monoclinic WCoPb2O6 (C2/m, #12) by r2SCAN+U => electric field gradient V_zz at W -6.46 ×10²¹ V/m², EFG asymmetry parameter η at the W site 0.54
tetragonal MgRa2F6 (I4/mmm, #139) by r2SCAN => electric field gradient V_zz at Ra -0.75 ×10²¹ V/m², EFG asymmetry parameter η at the Ra site 0.00, electric field gradient V_zz at Mg -2.13 ×10²¹ V/m², EFG asymmetry parameter η at the Mg site 0.00, absolute value of the nuclear quadrupole coupling constant of magnesium 10.2 MHz, Mg NQR frequency ν_NQR (highest line) 3.07 MHz
Y2MoCrC3 (Cm) by r2SCAN => electric field gradient V_zz at Mo -3.77 ×10²¹ V/m², EFG asymmetry parameter η at the Mo site 0.35, absolute value of the nuclear quadrupole coupling constant of molybdenum 2.00 MHz, Mo NQR frequency ν_NQR (highest line) 0.587 MHz, electric field gradient V_zz at Cr -1.31 ×10²¹ V/m², EFG asymmetry parameter η at the Cr site 0.61
monoclinic ZrYSr2As4 (P2/m, #10) by r2SCAN+rVV10 => electric field gradient V_zz at Y 0.80 ×10²¹ V/m², EFG asymmetry parameter η at the Y site 0.68, electric field gradient V_zz at Zr -1.81 ×10²¹ V/m², EFG asymmetry parameter η at the Zr site 0.42, absolute value of the nuclear quadrupole coupling constant of zirconium 7.68 MHz, Zr NQR frequency ν_NQR (highest line) 2.23 MHz
monoclinic C16H14CaN2O4 (C2/c, #15) by r2SCAN+rVV10 => electric field gradient V_zz at Ca -0.77 ×10²¹ V/m², EFG asymmetry parameter η at the Ca site 0.02, absolute value of the nuclear quadrupole coupling constant of calcium 0.755 MHz, Ca NQR frequency ν_NQR (highest line) 0.162 MHz, electric field gradient V_zz at N -8.98 ×10²¹ V/m², EFG asymmetry parameter η at the N site 0.21
BaYPd2Ga2 (P-3m1) by r2SCAN => electric field gradient V_zz at Ba -12.5 ×10²¹ V/m², EFG asymmetry parameter η at the Ba site 0.00, absolute value of the nuclear quadrupole coupling constant of barium 71.1 MHz, Ba NQR frequency ν_NQR (highest line) 35.5 MHz, electric field gradient V_zz at Pd 9.17 ×10²¹ V/m², EFG asymmetry parameter η at the Pd site 0.00
rhombohedral PtMnF6 (R-3, #148) by r2SCAN+U => electric field gradient V_zz at Mn -1.05 ×10²¹ V/m², EFG asymmetry parameter η at the Mn site 0.00, absolute value of the nuclear quadrupole coupling constant of manganese 8.35 MHz, Mn NQR frequency ν_NQR (highest line) 2.50 MHz, electric field gradient V_zz at F 22.0 ×10²¹ V/m², EFG asymmetry parameter η at the F site 0.15
triclinic C22H38Cl2O8P2Pt (P-1, #2) by r2SCAN+rVV10 => electric field gradient V_zz at P 9.77 ×10²¹ V/m², EFG asymmetry parameter η at the P site 0.62, electric field gradient V_zz at Cl 23.6 ×10²¹ V/m², EFG asymmetry parameter η at the Cl site 0.18, absolute value of the nuclear quadrupole coupling constant of chlorine 46.7 MHz, Cl NQR frequency ν_NQR (highest line) 23.5 MHz
triclinic C6H17AsN2O5 (P-1, #2) by r2SCAN+rVV10 => electric field gradient V_zz at As -8.05 ×10²¹ V/m², EFG asymmetry parameter η at the As site 0.47, absolute value of the nuclear quadrupole coupling constant of arsenic 60.5 MHz, As NQR frequency ν_NQR (highest line) 31.4 MHz
rhombohedral Y3LaNa4Te8 (R-3m, #166) by r2SCAN+rVV10 => electric field gradient V_zz at La 0.85 ×10²¹ V/m², EFG asymmetry parameter η at the La site 0.00, absolute value of the nuclear quadrupole coupling constant of lanthanum 4.25 MHz, La NQR frequency ν_NQR (highest line) 0.910 MHz, electric field gradient V_zz at Y -0.48 ×10²¹ V/m², EFG asymmetry parameter η at the Y site 0.53
monoclinic TiO5Se (C2/c, #15) by r2SCAN => electric field gradient V_zz at Se -4.33 ×10²¹ V/m², EFG asymmetry parameter η at the Se site 0.84
monoclinic SnZnAc2O6 (P21/c, #14) by r2SCAN => electric field gradient V_zz at Sn 0.91 ×10²¹ V/m², EFG asymmetry parameter η at the Sn site 0.82